With r2SCAN+rVV10, we obtain for O7 Os1 Sb2 (Pnma) a unit cell volume of 450.8 Å³, a number of atoms in the cell of 40 and a volume per atom of 11.27 Å³.
Calculations on InScO2 (C2/m) with LDA yield a unit cell volume (8 atoms) of 119.2 Å³.